First-principles data

BeHg3Te3S in Pm, #6
functional: PET-OMat-S (machine-learned potential)
volume of the conventional unit cell (Z = 1): 244.7 Å³

HfS in I41md
functional: DFT-r2SCAN
volume of the conventional unit cell (8 atoms): 136.7 Å³

Ba2OBr2 in Ibam, #72
functional: DFT-r2SCAN
unit cell volume (Z = 4): 636.0 Å³

Ga2SnBi2 in R3m, #160
functional: DFT-r2SCAN
cell volume V (hexagonal axes, 60 atoms): 1975 Å³
volume per atom: 32.91 Å³

Mg15Rh3Cu2Hg in C2/m
functional: SOGGA
conventional cell volume (42 atoms): 800.9 Å³

LiZrRuAs in F-43m, #216
functional: SCAN+rVV10
unit cell volume (16 atoms): 235.0 Å³
volume per atom: 14.69 Å³

Na2GaH5 in P4/mmm, #123
functional: DFT-r2SCAN
cell volume: 96.90 Å³
number of atoms in the cell: 8

W2VCrN4 in Pmm2
functional: DFT-PBE
cell volume V: 150.4 Å³
number of formula units Z: 2